Formula  Symmetry  Theory  Remark  Result
P-3m1 CaCd₂P₂ (10-11) deposited on Fd-3m Si (111), coincidence cell 3  -  r²SCAN+rVV10  -  shortest distance across 2.34 Å
Co₂WSi₃  P-4m2  HSE06  without LO-TO splitting  highest zone-center phonon frequency 424 cm⁻¹